DFT results

crystal; space group; case; theory; remark; result
ordered Ge0.5Si0.5C; R3m; +1% biaxial strain in the (0001) plane; GFN1-xTB (tight binding); -; "strain energy Es 3.035 meV/atom; direction-averaged in-plane stress σip (positive for tension) 3.936 GPa"
L12 TiPd3; -; -0.8% uniaxial strain along [001]; SevenNet-0 (machine-learned potential); -; "strain energy Es 0.299 meV/atom; longitudinal stress in uniaxial tension (+) or compression (−) -0.784 GPa"
Ga3O4; Fd-3m; +0.8% uniaxial strain along [001]; MACE-MPA-0 (machine-learned potential); -; "strain energy Es 0.231 meV/atom; longitudinal stress in uniaxial tension (+) or compression (−) 0.819 GPa"
CsAu; Pm-3m; +1% biaxial strain in the (001) plane, other dimensions held; rSCAN; -; "strain energy Es 0.659 meV/atom; direction-averaged in-plane stress σip (positive for tension) 0.300 GPa"
hcp Y; -; +1.5% biaxial strain in the (0001) plane; MEAM (force field); -; "strain energy Es 3.840 meV/atom; direction-averaged in-plane stress σip (positive for tension) 1.208 GPa"
B3 AlP; -; +1% biaxial strain in the (001) plane; PET-MAD-S 1.6 (machine-learned potential); -; "strain energy Es 1.583 meV/atom; direction-averaged in-plane stress σip (positive for tension) 1.214 GPa"
LiI; Fm-3m; -1% uniaxial strain along [001]; PBE; -; "strain energy Es 0.251 meV/atom; longitudinal stress in uniaxial tension (+) or compression (−) -0.296 GPa"
SrZn2Sb2; P-3m1; +3% biaxial strain in the (0001) plane; PBEsol; -; "strain energy Es 14.32 meV/atom; direction-averaged in-plane stress σip (positive for tension) 2.706 GPa"
In4Ga2PAs5; C2; -0.75% biaxial strain in the (001) plane; SevenNet-0 (machine-learned potential); -; "strain energy Es 0.657 meV/atom; direction-averaged in-plane stress σip (positive for tension) -0.523 GPa"
rhombohedral Al4C3; R-3m; +1.6% uniaxial strain along [0001]; PET-MAD-S 1.6 (machine-learned potential); -; "strain energy Es 3.071 meV/atom; longitudinal stress in uniaxial tension (+) or compression (−) 5.246 GPa"
LiGa; Fd-3m; -3% biaxial strain in the (001) plane; MACE-MPA-0 (machine-learned potential); -; "strain energy Es 2.438 meV/atom; direction-averaged in-plane stress σip (positive for tension) -0.771 GPa"
S; P3121; +0.75% biaxial strain in the (0001) plane; revPBE+D3; -; "strain energy Es 0.211 meV/atom; direction-averaged in-plane stress σip (positive for tension) 0.159 GPa"
fcc Au; -; +1.5% biaxial strain in the (110) plane; EAM (force field); -; "strain energy Es 4.046 meV/atom; direction-averaged in-plane stress σip (positive for tension) 2.549 GPa"
YGa2; P6/mmm; +1.2% biaxial strain in the (0001) plane; PBEsol; doubtful; strain energy Es 3.956 meV/atom
LuAuGe; P63mc; +1.5% biaxial strain in the (0001) plane; PET-OMAD-S (machine-learned potential); -; "strain energy Es 6.408 meV/atom; direction-averaged in-plane stress σip (positive for tension) 3.464 GPa"
zinc-blende CdTe; F-43m; +1.5% biaxial strain in the (001) plane; Stillinger-Weber (force field); -; "strain energy Es 2.197 meV/atom; direction-averaged in-plane stress σip (positive for tension) 0.672 GPa"
MgZnO2; R3m; +2.25% uniaxial strain along [11-20], other dimensions held; PBEsol; -; "strain energy Es 3.050 meV/atom; longitudinal stress in uniaxial tension (+) or compression (−) 4.630 GPa"
AlBP2; R3m; -1.5% biaxial strain in the (11-20) plane; PBE; -; "strain energy Es 5.926 meV/atom; direction-averaged in-plane stress σip (positive for tension) -3.948 GPa"
B3 ZnO; -; +3% biaxial strain in the (111) plane; PBE+D4+U; -; "strain energy Es 15.66 meV/atom; direction-averaged in-plane stress σip (positive for tension) 7.870 GPa"
4H-SiC; P63mc; +2.4% uniaxial strain along [1-100], other dimensions held; PW91; -; "strain energy Es 8.744 meV/atom; longitudinal stress in uniaxial tension (+) or compression (−) 11.14 GPa"
rhombohedral GeTe; -; -1% uniaxial strain along [1-100]; r2SCAN; -; "strain energy Es 0.601 meV/atom; longitudinal stress in uniaxial tension (+) or compression (−) -0.685 GPa"
ordered Si0.5Ge0.5; P-3m1; +2.4% uniaxial strain along [0001]; rSCAN; -; "strain energy Es 7.280 meV/atom; longitudinal stress in uniaxial tension (+) or compression (−) 4.475 GPa"
fcc La; -; -2% biaxial strain in the (001) plane; CHGNet 0.3.0 (machine-learned potential); -; "strain energy Es -0.350 meV/atom; direction-averaged in-plane stress σip (positive for tension) 0.023 GPa"
Cu2O; Pn-3m; +0.5% biaxial strain in the (001) plane; rigid-ion Morse (force field); -; "strain energy Es -0.052 meV/atom; direction-averaged in-plane stress σip (positive for tension) -0.130 GPa"
PtS; P42/mmc; -1.5% biaxial strain in the (001) plane; r2SCAN; -; "strain energy Es 4.637 meV/atom; direction-averaged in-plane stress σip (positive for tension) -2.621 GPa"
BaPbZr2O6; Pmm2; +1.5% biaxial strain in the (010) plane; PET-OMat-S+D3(BJ) (machine-learned potential); -; "strain energy Es 5.349 meV/atom; direction-averaged in-plane stress σip (positive for tension) 3.596 GPa"
w-AlN; -; -1.2% uniaxial strain along [1-100]; MACE-MPA-0+D3(BJ) (machine-learned potential); -; "strain energy Es 1.444 meV/atom; longitudinal stress in uniaxial tension (+) or compression (−) -3.697 GPa"
ordered Cd0.75Hg0.25Te; Pm; +3% uniaxial strain along [010]; PBE; -; "strain energy Es 3.447 meV/atom; longitudinal stress in uniaxial tension (+) or compression (−) 1.036 GPa"
LiBGeO4; I-4; +0.8% biaxial strain in the (001) plane; PBEsol; -; "strain energy Es 0.363 meV/atom; direction-averaged in-plane stress σip (positive for tension) 1.047 GPa"
B2 RuAl; Pm-3m; +2.4% biaxial strain in the (001) plane; SevenNet-0 (machine-learned potential); -; "strain energy Es 10.50 meV/atom; direction-averaged in-plane stress σip (positive for tension) 5.146 GPa"
low quartz (SiO2); -; +2% biaxial strain in the (0001) plane, other dimensions held; non-SCC DFTB (tight binding); -; "strain energy Es 2.269 meV/atom; direction-averaged in-plane stress σip (positive for tension) 1.417 GPa"
brucite (MgH2O2); -; +3% biaxial strain in the (0001) plane; LDA; -; "strain energy Es 8.606 meV/atom; direction-averaged in-plane stress σip (positive for tension) 6.183 GPa"